ZnCN2 (I-42d, tetragonal) by r²SCAN+D4 -> unit cell volume (32 atoms) 411.4 Å³, volume per atom 12.86 Å³
K2BaBe2F8 (R-3m) by DFT-r2SCAN -> unit cell volume (hexagonal axes, 39 atoms) 537.0 Å³, volume per atom 13.77 Å³
α-quartz GeO2 (P3121) by DFT-r2SCAN -> unit cell volume 122.3 Å³, number of formula units Z 3
SiSn (Cm) by GFN1-xTB (tight binding) -> unit cell volume 321.2 Å³, number of formula units Z 6
Ga4PAs3 (P-4m2) by DFT-r2SCAN -> unit cell volume 178.3 Å³, number of formula units Z 1
Sn2CGe (Pmn2_1, orthorhombic) by DFT-PBEsol -> unit cell volume (8 atoms) 170.9 Å³
Ni2CoCr (P4/mmm, tetragonal) by DFT-r2SCAN -> unit cell volume (Z = 1) 43.64 Å³, volume per atom 10.91 Å³
PbTlNaO2 (P2_1/m, monoclinic) by r²SCAN+rVV10 -> unit cell volume 184.8 Å³, number of atoms in the cell 10, volume per atom 18.48 Å³